DFT results

Task: estimate the r2SCAN result for the LaPt2Sn2(100) surface (P2_1/m, No. 11) (outermost layer Sn, subsurface PtSn).
Answer: work function 4.14 eV

Q: What does r2SCAN+U and HSE06 give for CuNiP2O7 (C2) (remark: signs depend on the cell's orientation)?
A: The piezoelectric stress coefficient e34 is -1.41 C/m² and the piezoelectric stress coefficient e36 is -0.19 C/m².

Task: estimate the r2SCAN+rVV10 result for PbBAsS4 (P2_1, No. 4).
Answer: m_h at 8° to [100] 1.2 m_e, m_h* along b 3.3 m_e and hole effective mass at 8 degrees from the direction perpendicular to the ab plane 3.4 m_e

Task: estimate the r2SCAN result for a neutral Li vacancy defect in LiTa3O8 (C2/c, No. 15) (lithium-rich environment).
Answer: formation enthalpy 5.90 eV